First-principles data

Q: What does HSE06+BSE give for AlSiGe2C3N (space group Pm)?
A: The real part of the complex refractive index at 589 nm with excitonic effects is 2.665.